Ti2CN [Cmmm] | DFT-PBEsol | unit cell volume 230.8 Å³ | number of atoms in the cell 24 | volume per atom 9.618 Å³
hexagonal AuNiSn [#189] | DFT-PBEsol | unit cell volume (9 atoms) 148.3 Å³
tetragonal LaHfRh [#129] | r²SCAN+rVV10 | unit cell volume 143.8 Å³ | number of formula units Z 2
tetragonal MoCo2Al [#123] | DFT (r2SCAN) | unit cell volume 47.77 Å³ | number of atoms in the cell 4
In2SiO5 [Pnnm] | DFT (r2SCAN) | unit cell volume (32 atoms) 457.6 Å³
BaAgAs [P63/mmc] | DFT-PBEsol | unit cell volume 161.5 Å³ | number of atoms in the cell 6
LaMnRuO6 [P4/nmm] | DFT (r2SCAN) | unit cell volume 220.3 Å³ | number of formula units Z 2 | volume per atom 12.24 Å³
tetragonal KLi2In2As3 [#115] | DFT (r2SCAN) | unit cell volume (Z = 1) 197.4 Å³
monoclinic Bi2In2Te5S [#6] | r²SCAN+D3(BJ) | unit cell volume 315.2 Å³ | number of formula units Z 1
tetragonal LiNiCrF6 [#102] | r²SCAN+U | unit cell volume 192.1 Å³ | number of formula units Z 2
orthorhombic Na2BiCu4O8 [#72] | DFT (r2SCAN) | unit cell volume 733.2 Å³ | number of atoms in the cell 60
half-Heusler hafnium nickel tin [#216] | DFT (r2SCAN) | unit cell volume (12 atoms) 223.7 Å³
monoclinic Y2PdGa2 [#12] | PET-OMat-S (machine-learned potential) | unit cell volume (20 atoms) 434.8 Å³
cubic In3AlP4 [#215] | DFT (r2SCAN) | unit cell volume (8 atoms) 194.5 Å³
orthorhombic Zr2NbN3 [#71] | HISS | unit cell volume (12 atoms) 136.2 Å³ | volume per atom 11.35 Å³
monoclinic Ca3Ir3Ge8 [#12] | DFT (r2SCAN) | unit cell volume (28 atoms) 513.8 Å³
Au4AgIn2Sn [Pmm2] | PET-OMat-S (machine-learned potential) | unit cell volume 170.9 Å³ | number of formula units Z 1
zinc-blende tin carbide | PET-OMat-S (machine-learned potential) | unit cell volume 131.2 Å³ | number of formula units Z 4
hexagonal TaNbC2 [#187] | DFT-PBE | unit cell volume 52.71 Å³ | number of formula units Z 1 | volume per atom 13.18 Å³
cubic LiZrIrNi [#216] | r²SCAN-L | unit cell volume 238.8 Å³ | number of formula units Z 4
hexagonal BaAgHgGa3 [#194] | PET-MAD-S 1.6 (machine-learned potential) | unit cell volume 275.0 Å³ | number of atoms in the cell 12 | volume per atom 22.92 Å³
trigonal Si3C2Ge [#156] | DFT (r2SCAN) | unit cell volume 78.73 Å³ | number of formula units Z 1
tetragonal GeNb2SiSb2 [#115] | DFT-PBEsol | unit cell volume (6 atoms) 109.6 Å³
FeOs3In12 [Amm2] | PET-OMat-S (machine-learned potential) | unit cell volume 730.2 Å³ | number of formula units Z 2
trigonal CoZn4O5 [#156] | PBE+U | unit cell volume (20 atoms) 247.8 Å³
NbO2 [I41/amd] | DFT (LDA) | unit cell volume 140.3 Å³ | number of atoms in the cell 12
rhombohedral In7NP3As3 [#160] | SevenNet-0 (machine-learned potential) | unit cell volume (hexagonal axes) 1093 Å³ | number of formula units Z 3 | volume per atom 26.02 Å³
Sc2InAlN4 [Cmmm] | rev-vdW-DF2 | unit cell volume 176.3 Å³ | number of formula units Z 2
orthorhombic CsLaCdTe3 [#63] | r²SCAN+rVV10 | unit cell volume 944.2 Å³ | number of formula units Z 4
orthorhombic LaAuAl [#44] | DFT (r2SCAN) | unit cell volume 284.6 Å³ | number of formula units Z 4
Cu4Ga4S3Se5 [P3m1] | DFT (LDA) | unit cell volume 325.5 Å³ | number of formula units Z 1
monoclinic PNO2F6 [#12] | rev-vdW-DF2 (remark: doubtful) | unit cell volume (20 atoms) 235.2 Å³ | volume per atom 11.76 Å³